Simulation summary

formula & space group & system & method & result \\
\hline
ordered W$_{0.75}$Mo$_{0.25}$SeS & P$\bar{6}$m2 & (0001)-oriented surface, top layer S, then W, S, Se and W, from the bulk band edges & r²SCAN+rVV10 & E$_{vac}$ − E$_{CBM}$ 4.4 eV \\
RbLiMgS$_{2}$ & I$\bar{4}$m2 & - & r2SCAN meta-GGA & compression modulus 28 GPa \\
BPS4 & I222 & - & r²SCAN+rVV10 & electric field gradient V$_{zz}$ at B -0.068 ×10²¹ V/m²; η$_{Q}$(B) 0.39; magnitude of C$_{Q}$(B) 0.066 MHz; highest B NQR frequency 0.034 MHz; electric field gradient V$_{zz}$ at P -0.148 ×10²¹ V/m²; η$_{Q}$(P) 0.93 \\
Ta$_{3}$Nb$_{8}$ & C2/m & neutral Ta-on-Nb antisite defect (next to 3 Nb and 5 Ta), 33-atom cell & r²SCAN+SOC & average DOS within approximately ±0.4 eV of the Fermi level 1.347 states/eV per atom \\
Au$_{4}$In$_{2}$SnBi & Fmmm & - & r2SCAN meta-GGA & density of states at the Fermi level with spin-orbit coupling 0.39 per eV per atom \\
Sc$_{4}$PdPt$_{5}$ & C2/m & - & r2SCAN meta-GGA & average Bader volume of Sc 10.3 Å3; average Bader volume of Pd 17.8 Å3; average Bader volume of Pt 23.5 Å3 \\
Ba2AlSbS5 & Pnma, orthorhombic & - & r²SCAN+rVV10 shifted to the HSE06 gap & long-wavelength refractive index 2.33; electronic dielectric constant 5.43; refractive index n (λ = 589 nm) 2.46; long-wavelength refractive-index anisotropy 0.072; birefringence at 589 nm 0.099; Abbe value 14 \\
LaLuO$_{2}$ & R$\bar{3}$m & - & r2SCAN meta-GGA & occupation n_5d per La atom 2.0; DOS-weighted average of E − E$_{F}$ over occupied La 5d states -2.35 eV; occupation n_4f per La atom 0.2; DOS-weighted average of E − E$_{F}$ over occupied La 4f states -2.43 eV; occupation n_5d per Lu atom 1.3; DOS-weighted average of E − E$_{F}$ over occupied Lu 5d states -6.10 eV \\